Calculated properties

When Hf_i migration in SiC (silicon carbide) [F-43m] (3C, net charge +4) is calculated with HSE06, the 3D migration barrier is 2.63 eV.